Simulation summary

Crystal & Symmetry & Theory & Result \\
\hline
Cu$_8$Ni & #139 & r²SCAN & unit cell volume 203.3 Å³; number of atoms in the cell 18 \\
Cr$_6$BeGeO$_{12}$ & #161 & r2SCAN+U & unit cell volume (hexagonal axes) 1134 Å³; number of atoms in the cell 120; volume per atom 9.450 Å³ \\
C$_4$MnNO$_5$ & #15 & r2SCAN+D3(BJ) & unit cell volume 655.9 Å³; number of atoms in the cell 44 \\
V4InGeN2 & P-6m2 & r²SCAN & unit cell volume (8 atoms) 101.8 Å³ \\
Sr10MgCd & I4/mmm & r²SCAN & unit cell volume 1183 Å³; number of formula units Z 2 \\
AlBe$_3$CuO$_5$ & #160 & r²SCAN & unit cell volume (hexagonal axes) 240.3 Å³; number of formula units Z 3; volume per atom 8.010 Å³ \\
Al$_3$ZnNi$_5$Ge & #160 & r²SCAN & unit cell volume (hexagonal axes, Z = 3) 352.8 Å³; volume per atom 11.76 Å³ \\
natrite (sodium carbonate) & - & GGA-PBE & unit cell volume (24 atoms) 287.3 Å³ \\